DFT results

compound	symmetry	system	functional	remark	result	measured
W(110) on ZnGa2O4(001) (spinel structure)	-	-	r²SCAN+rVV10	this method failed a lab check: a work of adhesion's change between two substrates	work of separation 1.59 J/m²; work of adhesion (at most twice the metal's surface energy) 1.59 J/m²; contact angle 126 degrees	-
AlPS4	#112	T/K = 600	r²SCAN+rVV10	-	cubic forces at classical thermal displacements percent of harmonic 22; four phonon percent of heat carrying phonons scattering 31; tunnelling percent of conductivity 15	-
ZnCu5BaP2	#123	-	r2SCAN	-	field gradient Vzz (Ba) -6.11 ×10²¹ V/m²; field gradient's asymmetry (Ba) 0.00; quadrupole coupling size (Ba) 34.9 MHz; highest NQR line (Ba) 17.4 MHz; field gradient Vzz (Zn) 1.27 ×10²¹ V/m²; field gradient's asymmetry (Zn) 0.00	-
Ni2Pt2Co3Fe3	#99	-	EAM (force field)	doubtful: it relaxed to a cell whose proportions differ from the given one's by over 8%	volume 11.6 Å³/atom	-
glassy 71SiO2–15.5B2O3–13.5P2O5 (mol%)	-	-	r²SCAN+rVV10	a learned potential made the glass; the cells have voids	mean Born charge (B) 2.28 e; mean Born charge (O) -1.55 e; mean Born charge (P) 3.37 e; mean Born charge (Si) 3.31 e	-
ScY2LaSe4	#10	-	HSE06	-	computed band gap 0.00 eV	-
TaO5P	#62	hole carriers	HSE06 + SOC	-	Seebeck coefficient at 300 K (doping 1e+18 per cm³) 703 μV/K; Seebeck coefficient at 300 K (doping 1e+19 per cm³) 504 μV/K; Seebeck coefficient at 300 K (doping 1e+20 per cm³) 306 μV/K; Seebeck coefficient at 300 K (doping 1e+21 per cm³) 108 μV/K	-
ZrMg2O4	#12	-	r2SCAN	-	bulk over shear modulus 2.22; longitudinal sound speed 7.74 km/s; transverse sound speed 4.10 km/s; mean sound speed 4.59 km/s; Debye temperature 582 K; minimum lattice thermal conductivity 1.6 W/(m K)	-
TiPb2PoO6	#160	-	HSE06	-	magnetic moment 0.00 μB/atom	-
ZnPtHf2	#123	-	r2SCAN	-	states at the Fermi level per eV per atom of its element (Hf 5d) 0.93; states at the Fermi level per eV per atom of its element (Pt 5d) 0.35; states at the Fermi level per eV per atom of its element (Zn 3d) 0.013	-
In2Ga4AsP3Sb2	C2	-	r2SCAN	-	mean distance from the Ga site to its 4 nearest neighbours 2.479 Å	-
InAuSe2	#84	-	r²SCAN+rVV10	-	mean Bader charge (Au) -0.09 e; mean Bader charge (In) 1.15 e; mean Bader charge (Se) -0.53 e	-
SrY4S5	C2/m	-	r2SCAN	-	absorption of a small sphere in water (400 to 700 nm) 55 μm²/μm³; absorption of a small sphere in water (700 to 1350 nm) 5.1 μm²/μm³	-
PuNiCs2O6	#12	-	r²SCAN+U	-	electron mass (at 13° from c) 6.8 m_e; electron mass (at 13° from the normal to the bc plane) 36 m_e	-
PdVTe2	Pmna	-	HSE06	-	computed band gap 0.00 eV	-
NaGeO(AsO4)	C2/c	at 600 K	r2SCAN	-	lattice thermal conductivity (a) 2.8 W/(m K); lattice thermal conductivity (b) 2.7 W/(m K); lattice thermal conductivity (c) 3.5 W/(m K)	-
ZrC(100) deposited on rhombohedral GeTe(11-20)	-	-	r²SCAN+rVV10	-	shortest distance across 1.97 Å; interface dipole -0.71 eV	-
C17H13BF2N2O	P-1	-	r²SCAN+rVV10	-	mean Bader basin volume (C) 10.2 Å³; mean Bader basin volume (H) 6.1 Å³; mean Bader basin volume (B) 1.1 Å³; mean Bader basin volume (O) 14.1 Å³; mean Bader basin volume (N) 14.0 Å³; mean Bader basin volume (F) 15.5 Å³	-
SnMg4Se6	#9	selenium vacancy, 4a position with (x, y, z) = (0.12, 0.27, 0.29)	r²SCAN+rVV10 with HSE06 band edges	further charges may be stable	zero phonon line (electron capture at charge +2) 2.00 eV; relaxation energy (electron capture at charge +2) 1.34 eV; mean phonon energy (electron capture at charge +2) 15 meV; lower bound on the Huang Rhys factor (electron capture at charge +2) 92.3; classical barrier to nonradiative capture (electron capture at charge +2) 0.08 eV; emission peak if radiative (electron capture at charge +2) 0.66 eV	-
Sc3P	Cmcm	(021) surface	PBEsol	-	work function 3.19 eV	-
Cu3RhBa2Sb4	#115	-	r2SCAN	-	states at Fermi level with spin-orbit coupling 0.36 per eV per atom	-
Ti4Zr4Si3Ge	#107	-	LDA	doubtful: it includes the strain energy of another functional's geometry	energy of mixing from ZrTiSi and ZrTiGe in the P4/nmm structure -0.020 meV/atom	-
Ga4Se3S	#186	sulfur vacancy, at the allowed chemical potentials that minimize its formation energy	r²SCAN+rVV10 with HSE06 band edges	-	formation energy with Fermi level at valence band top (charge 0) 1.88 eV; formation energy with Fermi level at valence band top (charge -1) 3.02 eV; formation energy with Fermi level at valence band top (charge -2) 4.22 eV	-
NH6O2F	#62	-	r²SCAN+rVV10	-	energy above hull 271 meV/atom; cohesive energy 3.35 eV/atom; density 1.56 g/cm³	-
Ga2IrY	#63	-	r2SCAN	-	shear modulus 37.7 GPa; Young's modulus 101 GPa; Poisson ratio 0.34; density 9.56 g/cm³; hydrostatic bulk modulus 96.3 GPa; universal anisotropy index 2.7	-
Ca11C2N10	#136	T/K = 300	r2SCAN	-	frequency below which heat is carried in 100 nm grains (90%) 277 cm-1	-
Mo2YLaO8	#82	-	r²SCAN+U	-	energy above hull 35 meV/atom; density 5.70 g/cm³	-
HfO2	#31	strained +1.12% in shear between [100] and [010]	HSE06+BSE	-	binding energy of the lowest direct exciton 0.621 eV; refractive index at 589 nm with excitons 2.235	unstrained HfO2 (phase not stated): refractive index 1.95 (infrared)
SnRuCoTi	#216	-	r2SCAN	-	absorption of a small sphere in water (400 to 700 nm) 6.5 μm²/μm³; absorption of a small sphere in water (700 to 1350 nm) 3.5 μm²/μm³	-
F-43m BeS(110) on I-42d SiO2(101), fit 3	-	-	r²SCAN+rVV10	-	shortest distance across 1.47 Å	-
Mg3ZnSe4	I-42m	-	SevenNet-0 (machine-learned potential)	without LO-TO splitting	highest zone-center phonon 270 cm-1	-
GaInPSb	#31	-	SCAN+rVV10	doubtful: it includes the strain energy of another functional's geometry	formation energy -0.18 eV/atom	-